When ZrFeBC in #129 is calculated with LDA+SOC (remark: not the ground state), the total spin moment is 1.16 μB/formula unit.
When Ba2La2Co4O11 (barium lanthanum cobalt oxide) in #47 is calculated with r²SCAN+U, the total spin moment is 0.00 μB/formula unit.
We ran HSE06+D3 on Cs6As2Se7 in #11 and found that its total spin moment is 0.00 μB/formula unit.
When BaB2Se4 in #87 is calculated with r²SCAN, the total spin moment is 0.00 μB/formula unit.
We ran r²SCAN on CrTiO4 in Pmn21 (remark: the magnetic order is undecided) and found that its total spin moment is 2.00 μB/formula unit.
When GdNdO2 (gadolinium neodymium oxide) in #166 is calculated with rMS-RPBEl (remark: another spin order may be lower), the total spin moment is 10.52 μB/formula unit.
We ran HSE on Ca2La2O5 in Cmce and found that its total spin moment is 0.00 μB/formula unit.
When Li2CdBr4 (lithium cadmium bromide) in #65 is calculated with r²SCAN+rVV10, the total spin moment is 0.00 μB/formula unit.
When RbMgAs (rubidium magnesium arsenide) in #187 is calculated with r²SCAN+rVV10, the total spin moment is 0.00 μB/formula unit.
When CdIn2ZrS6 (cadmium indium zirconium sulfide) in #109 is calculated with r²SCAN+rVV10, the total spin moment is 0.00 μB/formula unit.
When KLiSn2 intermetallic in #142 is calculated with r²SCAN+rVV10, the total spin moment is 0.00 μB/formula unit.
When Ti3RhCo4Ir4 in P2/m is calculated with GGA-PBEsol (remark: doubtful: two programs disagree under PBEsol), the total spin moment is 0.23 μB/formula unit.
When Nb6Fe7 μ phase is calculated with GGA-PBEsol (remark: other calculations of this phase find no net moment), the total spin moment is 7.25 μB/formula unit.
We ran r²SCAN on Y2AlO4 (yttrium aluminum oxide) in #139 and found that its total spin moment is 0.00 μB/formula unit.
When Li8(NO3)6(O2) in #14 is calculated with r²SCAN+rVV10, the total spin moment is 0.00 μB/formula unit.
We ran GGA-PBEsol on Fe2C (diiron carbide) in #58 and found that its total spin moment is 3.04 μB/formula unit.
We ran r²SCAN+rVV10 on Mg2NiNF3 in #123 and found that its total spin moment is 0.00 μB/formula unit.
When FeGa2 intermetallic in #70 is calculated with r²SCAN, the total spin moment is 0.00 μB/formula unit.
When SrZnB2O5 in #5 is calculated with HSE, the total spin moment is 0.00 μB/formula unit.
We ran r²SCANh on inverse spinel magnesium gallium oxide in #74 and found that its total spin moment is 0.00 μB/formula unit.
When B2 YIr in #221 is calculated with GGA-PBE, the total spin moment is 0.00 μB/formula unit.
We ran optB86b-vdW on Th2MnN3 (thorium manganese nitride) in #12 and found that its total spin moment is 0.00 μB/formula unit.
When RhIrP (rhodium iridium phosphide) in #225 is calculated with r²SCAN, the total spin moment is 0.00 μB/formula unit.
When ZrCo2Sb2 (zirconium cobalt antimonide) in #139 is calculated with r²SCAN (remark: another spin order may be lower), the total spin moment is 1.47 μB/formula unit.
When SnS (stannous sulfide) in #36 is calculated with r²SCAN+rVV10, the total spin moment is 0.00 μB/formula unit.
When LaNi4Au intermetallic in #187 is calculated with optB88-vdW, the total spin moment is 0.92 μB/formula unit.
We ran GGA-PBE on La2Fe3Co4 intermetallic in #166 and found that its total spin moment is 11.65 μB/formula unit.
We ran r²SCAN on La3Ir2Ga3 intermetallic in #63 and found that its total spin moment is 0.00 μB/formula unit.
We ran r²SCAN on Ba3Ti2O7 (barium titanium oxide) in #139 and found that its total spin moment is 0.00 μB/formula unit.
When YCo2B2C in #139 is calculated with r²SCAN, the total spin moment is 0.00 μB/formula unit.
When ThTi2O6 (thorium titanate) in #162 is calculated with r²SCAN, the total spin moment is 0.00 μB/formula unit.
We ran rev-vdW-DF2 on LiTlO in R-3m and found that its total spin moment is 0.00 μB/formula unit.